Simulation summary

r2SCAN meta-GGA predicts that Y2ZnTiO6 (space group R3) has a V/N of 12 Å³ per atom.
r2SCAN meta-GGA predicts that Ti3CoAl3Ge2 (space group P-62m) has a V/N of 15 Å³ per atom.